Simulation summary

| crystal | symmetry | method | molar heat capacity Cp at room temperature using a machine-learning force field [J/(mol K)] |
|---|---|---|---|
| ScMoSi | P-62m | PET-OMAD, quasi-harmonic to first order, at constant pressure (on a structure that the potential relaxed and DFT didn't) | 67.8 |
| LiScNi2H6 | No. 225 | PET-OMat, quasi-harmonic to first order, at constant pressure (on a structure that the potential relaxed and DFT didn't) | 145 |
| ordered Cu2As0.5P0.5 | No. 123 | a learned potential, quasi-harmonic to first order, at constant pressure, on a structure that the potential relaxed and DFT didn't | 72.3 |
| CsKBa2Bi2 | P-3m1 | a learned potential, quasi-harmonic to first order, at constant pressure, on a structure that the potential relaxed and DFT didn't | 150.0 |